Calculated properties

Calculations on C10H10Cl6CoN2 (P-1, No. 2) with r²SCAN+rVV10 yield a net magnetization of 0.10 μB per atom.
Calculations on Ba2AlMoO6 (I4/mmm) with r²SCAN+U yield a net magnetization of 0.00 μB per atom.
Calculations on TiNpS3 (Pnma, No. 62) with r2SCAN meta-GGA yield a net magnetization of 0.00 μB per atom.
With HSE12s, we obtain for Pb3SnZn2Rh8Fe2 (I4/mmm, No. 139) (+0.8% uniaxial strain parallel to [001]) (remark: doubtful: the run may have ended in a false, metastable or unconverged electronic or spin state) a net magnetization of 0.56 μB per atom.
With r2SCAN meta-GGA, we obtain for MgTb2Ge3 (Pnma, No. 62) (remark: 4f moments left out) a net magnetization of 0.00 μB per atom.
Calculations on Ti15VS32 (R-3m) with r²SCANh (remark: the magnetic order is undecided) yield a net magnetization of 0.02 μB per atom.
Calculations on Ga3Cr2V3 (Imm2, No. 44) with r2SCAN meta-GGA yield a net magnetization of 0.29 μB per atom.
With r2SCAN meta-GGA, we obtain for NiMn2O6 (P-31m) a net magnetization of 0.22 μB per atom.